formula  symmetry  method  density of electronic states g(E) within roughly 0.2 eV on either side of the Fermi level [states/eV per atom]
ScSn2N3  P-3m1  r²SCAN+SOC  0.131